Task: estimate the r2SCAN meta-GGA result for MoGdO$_5$ (space group P2$_1$/c, #14).
Answer: size of the Mo NMR quadrupolar coupling C$_Q$ 3.84 MHz and highest-frequency Mo NQR line 1.07 MHz